Calculations on KCoUSe3 [Cmcm, No. 63] (T = 300 K) with r2SCAN+rVV10 yield a size of cubic forces relative to harmonic forces in per cent for classical thermal motion of 22, a percentage share of four-phonon interactions in the scattering of heat-conducting phonons of 11 and a coherences' conductivity κ_C as a percentage of total lattice thermal conductivity of 4.
With r2SCAN+U, we obtain for BiMnVO5 [P-1, No. 2] (T = 600 K) a size of cubic forces relative to harmonic forces in per cent for classical thermal motion of 22, a percentage share of four-phonon interactions in the scattering of heat-conducting phonons of 14 and a coherences' conductivity κ_C as a percentage of total lattice thermal conductivity of 26.
With r²SCAN, we obtain for bcc Fe [Im-3m, No. 229] (T = 600 K) a size of cubic forces relative to harmonic forces in per cent for classical thermal motion of 17, a percentage share of four-phonon interactions in the scattering of heat-conducting phonons of 29 and a coherences' conductivity κ_C as a percentage of total lattice thermal conductivity of 0.00.
With r²SCAN, we obtain for MgTa2S4 [Imm2, No. 44] (T = 600 K) a size of cubic forces relative to harmonic forces in per cent for classical thermal motion of 20, a percentage share of four-phonon interactions in the scattering of heat-conducting phonons of 10 and a coherences' conductivity κ_C as a percentage of total lattice thermal conductivity of 2.
Calculations on ordered Rb0.5K0.5HgAs [P-3m1, No. 164] (T = 300 K) with r2SCAN+rVV10 yield a size of cubic forces relative to harmonic forces in per cent for classical thermal motion of 28, a percentage share of four-phonon interactions in the scattering of heat-conducting phonons of 26 and a coherences' conductivity κ_C as a percentage of total lattice thermal conductivity of 4.
Calculations on ecandrewsite (ZnTiO3) (T = 600 K) with r²SCAN yield a size of cubic forces relative to harmonic forces in per cent for classical thermal motion of 21, a percentage share of four-phonon interactions in the scattering of heat-conducting phonons of 22 and a coherences' conductivity κ_C as a percentage of total lattice thermal conductivity of 27.
With r²SCAN, we obtain for Mg(IO3)2 [P21, No. 4] (T = 300 K) a size of cubic forces relative to harmonic forces in per cent for classical thermal motion of 16, a percentage share of four-phonon interactions in the scattering of heat-conducting phonons of 8 and a coherences' conductivity κ_C as a percentage of total lattice thermal conductivity of 11.
Calculations on ordered CdSe0.25S0.75 [Pmn21, No. 31] (T = 300 K) with r2SCAN+rVV10 yield a size of cubic forces relative to harmonic forces in per cent for classical thermal motion of 23, a percentage share of four-phonon interactions in the scattering of heat-conducting phonons of 35 and a coherences' conductivity κ_C as a percentage of total lattice thermal conductivity of 2.